Simulation summary

Sr2V3O9 [Cc] was studied in r2SCAN+U (on a learned potential's structures, which DFT didn't relax again where its forces were small, with any size correction from that potential's own relaxations), where its diffusion barrier of interstitial hydrogen along the most favourable path equals 0.624 eV.